Computed values

C8H2Cl5N (P2_1/m) by r²SCAN+rVV10 → field gradient Vzz (N) -7.81 ×10²¹ V/m², field gradient's asymmetry (N) 0.36, quadrupole coupling size (N) 3.86 MHz, highest NQR line (N) 3.25 MHz
Sr3GaAlGe2 (Imm2) by r2SCAN → field gradient Vzz (Ga) -3.50 ×10²¹ V/m², field gradient's asymmetry (Ga) 0.12, quadrupole coupling size (Ga) 14.5 MHz, highest NQR line (Ga) 7.25 MHz, field gradient Vzz (Al) -1.02 ×10²¹ V/m², field gradient's asymmetry (Al) 0.62
Li3SbO4 (P2/c) by r2SCAN → field gradient Vzz (Sb) 6.47 ×10²¹ V/m², field gradient's asymmetry (Sb) 0.43, quadrupole coupling size (Sb) 84.9 MHz, highest NQR line (Sb) 24.6 MHz
cubic SrTaO3 by r2SCAN → field gradient Vzz (Sr) 0.00 ×10²¹ V/m², field gradient Vzz (Ta) 0.00 ×10²¹ V/m², field gradient Vzz (O) 0.17 ×10²¹ V/m², field gradient's asymmetry (O) 0.00, quadrupole coupling size (O) 0.103 MHz, highest NQR line (O) 0.031 MHz
NaSrTiF6 (P2_12_12_1) by r²SCAN+U → field gradient Vzz (Na) 0.58 ×10²¹ V/m², field gradient's asymmetry (Na) 0.64, quadrupole coupling size (Na) 1.47 MHz, highest NQR line (Na) 0.781 MHz, field gradient Vzz (Sr) -1.88 ×10²¹ V/m², field gradient's asymmetry (Sr) 0.64
CuMnNbS4 (Imma) by r2SCAN → field gradient Vzz (Cu) 1.42 ×10²¹ V/m², field gradient's asymmetry (Cu) 0.85, quadrupole coupling size (Cu) 7.57 MHz, highest NQR line (Cu) 4.22 MHz, field gradient Vzz (Mn) 2.03 ×10²¹ V/m², field gradient's asymmetry (Mn) 0.44
SrAg5Ga7 (Imm2) by r2SCAN → field gradient Vzz (Sr) -1.22 ×10²¹ V/m², field gradient's asymmetry (Sr) 0.64, quadrupole coupling size (Sr) 8.99 MHz, highest NQR line (Sr) 1.45 MHz
W5As4 (I4/m) by r2SCAN → field gradient Vzz (As) 14.0 ×10²¹ V/m², field gradient's asymmetry (As) 0.68, quadrupole coupling size (As) 105 MHz, highest NQR line (As) 56.7 MHz
SrPdGa4 (Cmcm) by r2SCAN → field gradient Vzz (Sr) 3.54 ×10²¹ V/m², field gradient's asymmetry (Sr) 0.24, quadrupole coupling size (Sr) 26.1 MHz, highest NQR line (Sr) 4.33 MHz, field gradient Vzz (Pd) -1.90 ×10²¹ V/m², field gradient's asymmetry (Pd) 0.72
Pd2Pt8Al (Immm) by r2SCAN → field gradient Vzz (Al) -0.26 ×10²¹ V/m², field gradient's asymmetry (Al) 0.35
In3AsP2 (Cc) by r²SCAN+rVV10 → field gradient Vzz (As) -0.47 ×10²¹ V/m², field gradient's asymmetry (As) 0.51, quadrupole coupling size (As) 3.54 MHz, highest NQR line (As) 1.85 MHz
CaCoPtGe2 (I-4m2) by r2SCAN → field gradient Vzz (Ca) -1.21 ×10²¹ V/m², field gradient's asymmetry (Ca) 0.03, quadrupole coupling size (Ca) 1.19 MHz, highest NQR line (Ca) 0.256 MHz, field gradient's asymmetry (Co) 0.14